La-Pt compound LaPt5 (P6/mmm) by r²SCAN → compression modulus 195 GPa
CrAlP2O2N4 (Cm) by r²SCAN → compression modulus 244 GPa
Pd-Ag-Sn compound Pd6AgSn (P4/mmm) by r²SCAN → compression modulus 162 GPa
La5CuGa4 (P4/mmm) by r²SCAN → compression modulus 54 GPa
La6ZnSb2 (P-62m) by r2SCAN+rVV10 → compression modulus 47 GPa
Ba4Y3F17 (R-3) by r²SCAN → compression modulus 85 GPa
Ir4Zn2SnGe (P4/mmm) by r²SCAN → compression modulus 230 GPa
magnesium silver aluminum telluride (MgAgAlTe3) (Cm) by HSE03 → compression modulus 41 GPa
Hf-Zn compound Hf5Zn (P-62m) by HSE06 → compression modulus 104 GPa
Sc10Al3Sb3 (P-62m) by r²SCAN → compression modulus 77 GPa
Mg2MnNi3 (P63/mmc) by r²SCAN → compression modulus 118 GPa
V2SiGe (Pmmm) by PET-OMAD-S (machine-learned potential) → compression modulus 170 GPa